Simulation summary

At the r²SCAN level, a neutral lanthanum vacancy in La<sub>2</sub>Au<sub>4</sub>Ga<sub>3</sub>Sb (P-4m2, no. 115) (30-site supercell) shows a density of states within about 0.4 eV of the Fermi level of 0.480 states/eV per atom.
At the optB88-vdW level, YTiIr<sub>2</sub>Al (I-4m2, no. 119) shows a lowest optical phonon at the zone centre (negative if imaginary) of 103.8 cm⁻¹.